First-principles data

With EAM (force field), we obtain for AlZr2Au3 (P4/mmm) a unit cell volume (6 atoms) of 119.8 Å³ and a volume per atom of 19.97 Å³.